First-principles data

compound  space group  system  theory  remark  result
Ba2LaZn2TaO8  No. 123  -  HSE06+SOC  -  undoped Seebeck coefficient with scattering by density of states (600 K) -748 μV/K; undoped Seebeck coefficient with scattering by density of states (900 K) -550 μV/K
La-Cu-In compound La3Cu2In3  No. 189  -  r²SCAN  -  states at the Fermi level per eV per atom of its element (La 5d) 0.79; states at the Fermi level per eV per atom of its element (La 4f) 0.077; states at the Fermi level per eV per atom of its element (Cu 3d) 0.077; states at the Fermi level per eV per atom of its element (In 5s) 0.026; states at the Fermi level per eV per atom of its element (In 5p) 0.43
ordered Sb2Se1.5S1.5  No. 26  -  r2SCAN and r2SCAN+rVV10  -  highest polar longitudinal frequency 312 cm-1
rhodium gallium silicide (Rh2GaSi)  No. 123  -  r²SCAN  -  interband ε2 (3 eV) 13; interband ε2 (5 eV) 8.0
indium gallium nitride (In5Ga2N7)  No. 119  -  GGA-PBEsol  -  volume 14.2 Å³ per atom
ordered Mg0.75Zn0.25O  No. 221  -  r2SCAN+rVV10  -  formation energy -2.67 eV per atom
Y4IrAu3  P4/mmm  -  r²SCAN  -  states at the Fermi level per eV per atom of its element (Y 4d) 0.60; states at the Fermi level per eV per atom of its element (Ir 5d) 0.62; states at the Fermi level per eV per atom of its element (Au 5d) 0.087
Al4B4N7P  No. 6  point defect Si_{B} (site 3 of 4), 25% Si  HSE  -  density of states within about 0.4 eV of the Fermi level 0.048 states/eV per atom
(1 3 1)-oriented Na3Mn2SbO6 surface  No. 12  O-terminated, with Na3Mn2SbO4 beneath, from the bulk band edges  r2SCAN+U  -  surface ionization energy 4.00 eV
amorphous Si39Al36B25 oxide  -  -  r2SCAN+rVV10  a learned potential made the glass; the cells have voids  mean Born charge (Al) 2.69 e; mean Born charge (B) 2.19 e; mean Born charge (O) -1.62 e; mean Born charge (Si) 3.18 e
barium strontium sulfide (Ba2SrS3)  No. 164  -  GGA-PBEsol  -  elastic Debye temperature 274.6 K
Lu-Hf-Ru compound LuHfRu2  No. 225  -  r²SCAN  -  density 13.27 g/cm³; energy above competing phases 23 meV/atom; cohesive energy 6.50 eV/atom; states at Fermi level 0.40 per eV per atom
RbBr2Cl  No. 8  -  mTASK  doubtful  electron effective mass 1.17 electron masses
Ca6Pd5Cu  Immm  -  r²SCAN  -  width of hyperbolic range 0.00 eV; mean interband ε2 from 800 to 2500 nm 39
h-BN  P63/mmc  Al on B's site next to a vacancy of N  HSE  Al_B–v_N(-1) has rearranged away from the named sites  net spin moment (charge -1) 0 μB
Co8Zn  I4/mmm  -  r²SCAN  -  states at the Fermi level 0.60 per eV per atom